Calculated properties

When CoScTe (F-43m) is calculated with DFT (r2SCAN), the frequency of the highest phonon mode is 285 cm-1, the highest Γ-point LO phonon wavenumber is 284 cm-1, the DOS-weighted average phonon frequency ω_av is 189 cm-1, the Debye temperature θ_D from the average phonon frequency is 363 K, the maximum phonon gap width Δω_max is 13 cm-1 and the energy of zero-point lattice vibrations is 35.2 meV per atom.